First-principles data

Compound	Space group	System	Method	Remark	Result
C15 KBi<sub>2</sub>	-	-	DFT (r2SCAN)	-	density 7.03 g/cm^3; E<sub>coh</sub> 2.16 eV atom⁻¹; density of states at the Fermi level 0.39 per eV per atom
Ba2Au2Al6Ge3	I4mm	-	DFT (r2SCAN)	-	ΔH<sub>f</sub> -0.52 eV atom⁻¹
Ca<sub>2</sub>Ag<sub>2</sub>Zn	P4/mbm	-	DFT (r2SCAN)	-	interband imaginary permittivity ε″ at 3 eV 3.1; interband imaginary permittivity ε″ at 5 eV 3.2
PtZn<sub>2</sub>Al	P4/mmm	-	DFT-PBEsol	-	N(E) within ~0.4 eV of E<sub>F</sub> 0.259 states/eV per atom
Mg<sub>3</sub>Pd<sub>4</sub>Ag	R-3m	-	DFT (r2SCAN)	elastically unstable	density 8.01 g/cm^3
AgNiS<sub>2</sub>	P6<sub>3</sub>/mmc	(0001) biaxial strain, ε = +0.75%	DFT-PBEsol	-	mean atomic volume 17.1 A^3/atom
Ca<sub>2</sub>HfS<sub>4</sub>	I4/mmm	-	DFT-PBEsol	-	density 3.864 g/cm^3; mean distance to the closest neighbouring atom 2.503 angstrom; unit-cell parameter a 4.838 angstrom; unit-cell parameter c 14.21 angstrom; mean Ca-site bond distance (CN = 9) 3.218 angstrom
Sr4SSe3	P2/c	neutral S vacancy, 32-atom cell	DFT (r2SCAN)	-	computed widest DOS gap near the Fermi level E<sub>F</sub> 2.030 eV; computed occupied-unoccupied gap 0.397 eV
amorphous As-Ge-Se (31 at.% Ge and 31 at.% Se, balance As)	-	-	r2SCAN with HSE06's shift	a learned potential made the glass; this method failed a lab check: Tauc gap, between like materials	computed optical band gap (Tauc) 0.830 eV
La<sub>4</sub>Zn<sub>2</sub>N	C2/m	-	DFT (r2SCAN)	-	main component V<sub>zz</sub> of the EFG tensor at Zn 4.49 ×10²¹ V/m²; electric field gradient asymmetry η at the zinc nucleus 0.86; absolute value of the nuclear quadrupole coupling constant of zinc 13.2 MHz; highest-frequency Zn NQR line 3.59 MHz; main component V<sub>zz</sub> of the EFG tensor at N -0.68 ×10²¹ V/m²; electric field gradient asymmetry η at the nitrogen nucleus 0.55
Ba<sub>2</sub>SiTe<sub>4</sub>	P2<sub>1</sub>/m	hole carriers	r2SCAN + SOC	-	peak thermoelectric power factor per relaxation time at 300 K 5.3 ×10¹⁰ W/(m K² s); peak thermoelectric power factor per relaxation time at 600 K 13 ×10¹⁰ W/(m K² s); peak thermoelectric power factor per relaxation time at 900 K 21 ×10¹⁰ W/(m K² s)
NiGe(001)/Ge(001) interface with Mo substituted for Ni	-	1.03 x 10^14 cm^-2	DFT (r2SCAN)	the Fermi level reaches a band edge; an idealized interface; this method failed its lab check	electron barrier change due to interface doping, Φ<sub>Bn</sub>(doped) − Φ<sub>Bn</sub>(clean) -0.03 eV
MnCo2AuN	P4/mmm	-	optPBE-vdW	without LO-TO splitting	highest-frequency Γ mode without LO–TO splitting 559 cm-1
CeIr<sub>3</sub>B<sub>2</sub>	P6/mmm	-	DFT (r2SCAN)	-	N(E<sub>F</sub>) 0.36 per eV per atom
Zr5CoBi3	P63/mcm	-	DFT (r2SCAN)	-	N_4d(E<sub>F</sub>) of Zr in states/(eV·Zr atom) 0.80; N_3d(E<sub>F</sub>) of Co in states/(eV·Co atom) 0.78; N_6s(E<sub>F</sub>) of Bi in states/(eV·Bi atom) 0.016; N_6p(E<sub>F</sub>) of Bi in states/(eV·Bi atom) 0.15
LaPd<sub>4</sub>Ga<sub>2</sub>	P4<sub>2</sub>/mnm	-	DFT (r2SCAN)	-	mean Bader effective charge Q<sub>B</sub> of La 1.58 e; mean Bader effective charge Q<sub>B</sub> of Pd -0.53 e; mean Bader effective charge Q<sub>B</sub> of Ga 0.27 e